Computed values

Ag3AsS3 (R3c), electrons | r2SCAN+SOC | highest power factor over relaxation time (300 K) 17 ×10¹⁰ W/(m K² s) | highest power factor over relaxation time (600 K) 40 ×10¹⁰ W/(m K² s) | highest power factor over relaxation time (900 K) 54 ×10¹⁰ W/(m K² s)
orthorhombic YCuS2 (P212121), holes | HSE06+SOC | highest power factor over relaxation time (300 K) 11 ×10¹⁰ W/(m K² s) | highest power factor over relaxation time (600 K) 28 ×10¹⁰ W/(m K² s) | highest power factor over relaxation time (900 K) 39 ×10¹⁰ W/(m K² s)
rhombohedral La3BiTe3 (R-3), holes | r2SCAN+SOC (remark: The undoped crystal's own electrons and holes change the coefficient by 10 μV/K or more up to 10¹⁹ per cm³ at 600 K and up to 10²⁰ at 900 K, and the second set's often at heavier doping and lower temperature too. Those values, of which some even have their sign reversed, hang on the gap, and on giving electrons and holes the same relaxation time. r2SCAN usually makes a gap too narrow. HSE06 gives these bands a gap of 0.49 eV) | highest power factor over relaxation time (300 K) 6.4 ×10¹⁰ W/(m K² s) | highest power factor over relaxation time (600 K) 12 ×10¹⁰ W/(m K² s) | highest power factor over relaxation time (900 K) 13 ×10¹⁰ W/(m K² s)
irarsite (IrAsS) (P213), holes | r2SCAN+SOC | highest power factor over relaxation time (300 K) 20 ×10¹⁰ W/(m K² s) | highest power factor over relaxation time (600 K) 52 ×10¹⁰ W/(m K² s) | highest power factor over relaxation time (900 K) 74 ×10¹⁰ W/(m K² s)
monoclinic Sr2ScNbO6 (C2/m), holes | r2SCAN+SOC | highest power factor over relaxation time (300 K) 28 ×10¹⁰ W/(m K² s) | highest power factor over relaxation time (600 K) 52 ×10¹⁰ W/(m K² s) | highest power factor over relaxation time (900 K) 63 ×10¹⁰ W/(m K² s)
orthorhombic ZnBe2S3 (Fdd2), electron carriers | r2SCAN+SOC | highest power factor over relaxation time (300 K) 7.6 ×10¹⁰ W/(m K² s) | highest power factor over relaxation time (600 K) 25 ×10¹⁰ W/(m K² s) | highest power factor over relaxation time (900 K) 44 ×10¹⁰ W/(m K² s)
wurtzite-stannite Cu2MgSiSe4, holes | r2SCAN+SOC | highest power factor over relaxation time (with a coefficient of at least 100 microvolt per K, 300 K) 5.7 ×10¹⁰ W/(m K² s)
tetragonal MgZnS2 (P-4m2), holes | r2SCAN+SOC | highest power factor over relaxation time (300 K) 21 ×10¹⁰ W/(m K² s) | highest power factor over relaxation time (600 K) 57 ×10¹⁰ W/(m K² s) | highest power factor over relaxation time (900 K) 90 ×10¹⁰ W/(m K² s)
trigonal SrMg2P2 (P-3m1), holes | r2SCAN+SOC | highest power factor over relaxation time (300 K) 14 ×10¹⁰ W/(m K² s) | highest power factor over relaxation time (600 K) 38 ×10¹⁰ W/(m K² s) | highest power factor over relaxation time (900 K) 66 ×10¹⁰ W/(m K² s)
tetragonal BaYS2F (P4/mmm), electron carriers | HSE06+SOC | highest power factor over relaxation time (with a coefficient of at least 100 microvolt per K, 600 K) 10 ×10¹⁰ W/(m K² s) | highest power factor over relaxation time (with a coefficient of at least 100 microvolt per K, 900 K) 21 ×10¹⁰ W/(m K² s)
monoclinic Cu2Nb8O21 (C2/m), holes | r2SCAN+SOC (remark: The undoped crystal's own electrons and holes change the coefficient by 10 μV/K or more up to 10¹⁸ per cm³ at 600 K and up to 10¹⁹ at 900 K, and the second set's often at heavier doping and lower temperature too. Those values, of which some even have their sign reversed, hang on the gap, and on giving electrons and holes the same relaxation time. r2SCAN usually makes a gap too narrow. HSE06 gives these bands a gap of 2.09 eV; The holes are so heavy that they may hop rather than move in bands, which the calculation assumes) | highest power factor over relaxation time (300 K) 8.7 ×10¹⁰ W/(m K² s) | highest power factor over relaxation time (600 K) 7.8 ×10¹⁰ W/(m K² s) | highest power factor over relaxation time (900 K) 6.4 ×10¹⁰ W/(m K² s)
CaAg2Te2 (P-3m1), electrons | HSE06+SOC | highest power factor over relaxation time (300 K) 1.6 ×10¹⁰ W/(m K² s) | highest power factor over relaxation time (600 K) 4.2 ×10¹⁰ W/(m K² s) | highest power factor over relaxation time (900 K) 8.6 ×10¹⁰ W/(m K² s)
monoclinic CaY2Te4 (P2/m), holes | r2SCAN+SOC (remark: The undoped crystal's own electrons and holes change the coefficient by 10 μV/K or more up to 10¹⁹ per cm³ at 900 K, and the second set's often at heavier doping and lower temperature too. Those values hang on the gap, and on giving electrons and holes the same relaxation time. r2SCAN usually makes a gap too narrow. HSE06 gives these bands a gap of 0.90 eV) | highest power factor over relaxation time (300 K) 4.2 ×10¹⁰ W/(m K² s) | highest power factor over relaxation time (600 K) 13 ×10¹⁰ W/(m K² s) | highest power factor over relaxation time (900 K) 23 ×10¹⁰ W/(m K² s)
Ruddlesden-Popper Ba3Zr2S7 (I4/mmm), holes | HSE06+SOC | highest power factor over relaxation time (with a coefficient of at least 100 microvolt per K, 300 K) 7.9 ×10¹⁰ W/(m K² s)
AgHg2AlTe4 (I-42m), electrons | r2SCAN+SOC (remark: The undoped crystal's own electrons and holes change the coefficient by 10 μV/K or more up to 10¹⁸ per cm³ at 600 K and up to 10¹⁸ at 900 K, and the second set's often at heavier doping and lower temperature too. Those values hang on the gap, and on giving electrons and holes the same relaxation time. r2SCAN usually makes a gap too narrow. HSE06 gives these bands a gap of 0.74 eV) | highest power factor over relaxation time (300 K) 2.4 ×10¹⁰ W/(m K² s) | highest power factor over relaxation time (600 K) 8.3 ×10¹⁰ W/(m K² s) | highest power factor over relaxation time (900 K) 16 ×10¹⁰ W/(m K² s)
orthorhombic RbAlSiO4 (Pna21), electron carriers | HSE06+SOC | highest power factor over relaxation time (300 K) 2.8 ×10¹⁰ W/(m K² s) | highest power factor over relaxation time (600 K) 7.9 ×10¹⁰ W/(m K² s) | highest power factor over relaxation time (900 K) 14 ×10¹⁰ W/(m K² s)